Calculated properties

LiTi2As3 [P-4m2] was studied in r²SCAN, where its lowest optical phonon at the zone centre (negative if imaginary) equals 81.34 cm⁻¹. Within rVV10, Bi4Te3 [R-3m] is found to have a lowest optical phonon at the zone centre (negative if imaginary) of 15.28 cm⁻¹. Ga5AlP6 [C222] was studied in r²SCAN, where its lowest optical phonon at the zone centre (negative if imaginary) equals 103.4 cm⁻¹, its mean lattice thermal conductivity at 300 K equals 57.29 W/(m K) and its mean lattice thermal conductivity at 300 K with a single isotope of each element equals 59.29 W/(m K). Within r²SCAN, ScAl3N4 [P3m1] (-0.5% biaxial strain in the (0001) plane) is found to have a lowest optical phonon at the zone centre (negative if imaginary) of 116.9 cm⁻¹, a mean lattice thermal conductivity at 300 K of 98.87 W/(m K), a lattice thermal conductivity across the c axis at 300 K of 126.7 W/(m K), a lattice thermal conductivity along the c axis at 300 K of 43.23 W/(m K) and a mean lattice thermal conductivity at 300 K with a single isotope of each element of 98.95 W/(m K). LiInS2 [P-4m2] was studied in LDA, where its lowest optical phonon at the zone centre (negative if imaginary) equals 93.11 cm⁻¹. Ru2Al3 [I4/mmm] (+2% uniaxial deformation along [100]) was studied in PET-OMat-S (machine-learned potential), where its lowest optical phonon at the zone centre (negative if imaginary) equals 138.5 cm⁻¹. Mg3HgTe4 [P-43m] (pressurized to 4 GPa) was studied in r²SCAN, where its lowest optical phonon at the zone centre (negative if imaginary) equals 19.99 cm⁻¹, its mean lattice thermal conductivity at 300 K equals 1.214 W/(m K) and its mean lattice thermal conductivity at 300 K with a single isotope of each element equals 1.225 W/(m K). Ba3Mg4O7 [Immm] was studied in PBEsol, where its lowest optical phonon at the zone centre (negative if imaginary) equals -278.4 cm⁻¹. Within r²SCAN, K2ZnPbO4 [P2/m] (cell parameters taken from K2CdPbO4) is found to have a lowest optical phonon at the zone centre (negative if imaginary) of 38.15 cm⁻¹. NdCu2Ge2 [I4/mmm] was studied in r²SCAN, where its lowest optical phonon at the zone centre (negative if imaginary) equals 50.91 cm⁻¹. Cs2SrF4 [I4/mmm] was studied in HSE06, where its lowest optical phonon at the zone centre (negative if imaginary) equals 28.16 cm⁻¹. GdCuMnGe2 [I-4m2] (biaxially strained by -2.4% in the (100) plane) was studied in r²SCAN, where its lowest optical phonon at the zone centre (negative if imaginary) equals 91.51 cm⁻¹. FePt2Cd [P4/mmm] was studied in PBEsol, where its lowest optical phonon at the zone centre (negative if imaginary) equals 82.08 cm⁻¹. Within PET-MAD-S 1.6 (machine-learned potential), Zr2RhAu [P4/mmm] (remark: doubtful: it relaxed to a cell whose proportions differ from the given one's by over 8%) is found to have a lowest optical phonon at the zone centre (negative if imaginary) of 12.90 cm⁻¹. Within PET-OMAD-S (machine-learned potential), ZrSn2O6 [P-31m] (on the lattice of ZrGe2O6) is found to have a lowest optical phonon at the zone centre (negative if imaginary) of 53.02 cm⁻¹. Within PET-OMat-S (machine-learned potential), BaEu4Mg [P4/mmm] is found to have a lowest optical phonon at the zone centre (negative if imaginary) of 33.58 cm⁻¹.